First-principles data

crystal  symmetry  system  theory  average N 1s binding energy (core-hole method) [eV]  range of N 1s core-level binding energies across sites [eV]
Zn2GaAsN4  Pmn21  element: N  r²SCAN, with a core hole  396.22  0.19